First-principles data

orthorhombic Al4AuPtCa2 [Amm2, No. 38] | r2SCAN | E_above_hull 26 meV per atom | cohesive energy (E_coh) 4.23 eV per atom | N(EF) 0.38 per eV per atom | Sommerfeld parameter γ from the bare DOS at EF 7.04 mJ/(mol K²) | D_calc 5.99 g/cm3 | ΔHf (incl. SOC) -0.788 eV per atom
orthorhombic Fe2Sc5Te2 [Cmcm, No. 63] | r2SCAN | E_above_hull 63 meV per atom | cohesive energy (E_coh) 4.39 eV per atom | N(EF) 0.43 per eV per atom | Sommerfeld parameter γ from the bare DOS at EF 9.18 mJ/(mol K²) | D_calc 5.10 g/cm3 | ΔHf (incl. SOC) -0.604 eV per atom
orthorhombic Cr4P3 [Cmcm, No. 63] | r2SCAN | E_above_hull 1 meV per atom | cohesive energy (E_coh) 3.94 eV per atom | N(EF) 0.51 per eV per atom | Sommerfeld parameter γ from the bare DOS at EF 8.40 mJ/(mol K²) | D_calc 5.24 g/cm3
tetragonal In2Au5Mg [I4/mmm, No. 139] | r2SCAN | E_above_hull 109 meV per atom | cohesive energy (E_coh) 3.19 eV per atom | N(EF) 0.28 per eV per atom | Sommerfeld parameter γ from the bare DOS at EF 5.20 mJ/(mol K²) | D_calc 13.8 g/cm3 | ΔHf (incl. SOC) -0.234 eV per atom
orthorhombic AgYO [Cmce, No. 64] | r2SCAN | E_above_hull 60 meV per atom | cohesive energy (E_coh) 5.48 eV per atom | N(EF) 0.35 per eV per atom | Sommerfeld parameter γ from the bare DOS at EF 2.46 mJ/(mol K²) | D_calc 6.41 g/cm3
rhombohedral ordered CaMg1.5Zn0.5 [R-3m, No. 166] | r2SCAN | E_above_hull 34 meV per atom | cohesive energy (E_coh) 1.94 eV per atom | N(EF) 0.62 per eV per atom | Sommerfeld parameter γ from the bare DOS at EF 4.35 mJ/(mol K²) | D_calc 2.33 g/cm3
hexagonal Ru6FeP4 [P-6m2, No. 187] | r2SCAN | E_above_hull 64 meV per atom | cohesive energy (E_coh) 5.53 eV per atom | N(EF) 0.36 per eV per atom | Sommerfeld parameter γ from the bare DOS at EF 9.2 mJ/(mol K²) | D_calc 8.86 g/cm3
monoclinic PdYP [P2_1/m, No. 11] | r2SCAN | E_above_hull 18 meV per atom | cohesive energy (E_coh) 5.24 eV per atom | N(EF) 0.11 per eV per atom | Sommerfeld parameter γ from the bare DOS at EF 0.81 mJ/(mol K²) | D_calc 6.99 g/cm3
ZrRuRh2B [P4/mmm] | r2SCAN | E_above_hull 60 meV per atom | cohesive energy (E_coh) 6.50 eV per atom | N(EF) 0.63 per eV per atom | Sommerfeld parameter γ from the bare DOS at EF 7.40 mJ/(mol K²) | D_calc 9.81 g/cm3
monoclinic Sn4Pd2La3 [C2/m, No. 12] | r2SCAN | E_above_hull 15 meV per atom | cohesive energy (E_coh) 4.57 eV per atom | N(EF) 0.49 per eV per atom | Sommerfeld parameter γ from the bare DOS at EF 10.44 mJ/(mol K²) | D_calc 7.64 g/cm3 | ΔHf (incl. SOC) -0.903 eV per atom
HgReF6 [P-1] | r2SCAN+rVV10 | E_above_hull 81 meV per atom | cohesive energy (E_coh) 3.78 eV per atom | N(EF) 0.11 per eV per atom | Sommerfeld parameter γ from the bare DOS at EF 2.00 mJ/(mol K²) | D_calc 6.81 g/cm3 | ΔHf (incl. SOC) -2.009 eV per atom
orthorhombic AlNi4Ge [Pmc2_1, No. 26] | r2SCAN | E_above_hull 0.0 meV per atom | cohesive energy (E_coh) 4.74 eV per atom | N(EF) 0.35 per eV per atom | Sommerfeld parameter γ from the bare DOS at EF 4.92 mJ/(mol K²) | D_calc 8.17 g/cm3
tetragonal Sn3PdSr [I4mm, No. 107] | r2SCAN | E_above_hull 0.0 meV per atom | cohesive energy (E_coh) 3.73 eV per atom | N(EF) 0.36 per eV per atom | Sommerfeld parameter γ from the bare DOS at EF 4.25 mJ/(mol K²) | D_calc 6.94 g/cm3 | ΔHf (incl. SOC) -0.589 eV per atom
Sc12Co6In [Im-3] | r2SCAN | E_above_hull 47 meV per atom | cohesive energy (E_coh) 4.38 eV per atom | N(EF) 0.67 per eV per atom | Sommerfeld parameter γ from the bare DOS at EF 30.2 mJ/(mol K²) | D_calc 4.60 g/cm3
hexagonal Pt3Co [P-6m2, No. 187] | r2SCAN | E_above_hull 77 meV per atom | cohesive energy (E_coh) 5.50 eV per atom | N(EF) 0.99 per eV per atom | Sommerfeld parameter γ from the bare DOS at EF 9.32 mJ/(mol K²) | D_calc 18.47 g/cm3 | ΔHf (incl. SOC) -0.045 eV per atom
triclinic CuBr3 [P-1, No. 2] | r2SCAN+rVV10 | E_above_hull 62 meV per atom | cohesive energy (E_coh) 2.40 eV per atom | N(EF) 0.19 per eV per atom | Sommerfeld parameter γ from the bare DOS at EF 1.76 mJ/(mol K²) | D_calc 4.73 g/cm3
monoclinic Cu3GeCl2F6 [C2/m, No. 12] | r2SCAN | E_above_hull 42 meV per atom | cohesive energy (E_coh) 3.67 eV per atom | N(EF) 0.39 per eV per atom | Sommerfeld parameter γ from the bare DOS at EF 11.0 mJ/(mol K²) | D_calc 4.42 g/cm3
tetragonal Ni4La3P4O2 [I4/mmm, No. 139] | r2SCAN | E_above_hull 11 meV per atom | cohesive energy (E_coh) 5.53 eV per atom | N(EF) 0.39 per eV per atom | Sommerfeld parameter γ from the bare DOS at EF 12.0 mJ/(mol K²) | D_calc 6.31 g/cm3
Hf6Ni16Si7 [Fm-3m] | r2SCAN | E_above_hull 0.0 meV per atom | cohesive energy (E_coh) 5.80 eV per atom | N(EF) 0.50 per eV per atom | Sommerfeld parameter γ from the bare DOS at EF 33.9 mJ/(mol K²) | D_calc 10.1 g/cm3 | ΔHf (incl. SOC) -0.795 eV per atom
YNpAs2 [P4/mmm] | r2SCAN | E_above_hull 15 meV per atom | cohesive energy (E_coh) 5.18 eV per atom | N(EF) 0.17 per eV per atom | Sommerfeld parameter γ from the bare DOS at EF 1.60 mJ/(mol K²) | D_calc 7.73 g/cm3 | ΔHf (incl. SOC) -1.560 eV per atom
NiPtBi6 [C2/m] | r2SCAN+rVV10 | E_above_hull 34 meV per atom | cohesive energy (E_coh) 3.36 eV per atom | N(EF) 0.55 per eV per atom | Sommerfeld parameter γ from the bare DOS at EF 10.40 mJ/(mol K²) | D_calc 11.01 g/cm3 | ΔHf (incl. SOC) -0.015 eV per atom
Sr2LaY [P4mm] | r2SCAN | E_above_hull 99 meV per atom | cohesive energy (E_coh) 2.81 eV per atom | N(EF) 0.74 per eV per atom | Sommerfeld parameter γ from the bare DOS at EF 6.96 mJ/(mol K²) | D_calc 3.72 g/cm3
monoclinic Au2MgCa2 [C2/m, No. 12] | r2SCAN | E_above_hull 42 meV per atom | cohesive energy (E_coh) 3.25 eV per atom | N(EF) 0.50 per eV per atom | Sommerfeld parameter γ from the bare DOS at EF 5.85 mJ/(mol K²) | D_calc 6.69 g/cm3 | ΔHf (incl. SOC) -0.725 eV per atom
tetragonal PdScY2O [P4/mmm, No. 123] | r2SCAN | E_above_hull 119 meV per atom | cohesive energy (E_coh) 5.41 eV per atom | N(EF) 0.57 per eV per atom | Sommerfeld parameter γ from the bare DOS at EF 6.70 mJ/(mol K²) | D_calc 5.96 g/cm3